Computed values

At the PET-OMAD-S (machine-learned potential) level, HfAu2Al (Fm-3m, No. 225) shows a volume of 17.5 Å³/atom. According to r²SCAN, AlVO4 (Cmcm) has a volume of 10.8 Å³/atom.